KBiSn2F8 (space group P2/m); r2SCAN+rVV10; mean electron mass 1.20 electron masses